Simulation summary

We ran r²SCAN on Ni12RhGe3 (P4/mmm) and found that its mean Bader charge (Ni) is -0.02 e, its mean Bader charge (Rh) is -0.29 e and its mean Bader charge (Ge) is 0.19 e.